Computed values

In2PAs (F-43m, cubic) by PBEsol → cell volume 1704 Å³, number of formula units Z 16